DFT results

PBE+D3(BJ) gives rhombohedral MoSeTe in R3m a cell volume (hexagonal axes, 9 atoms) of 196.9 Å³.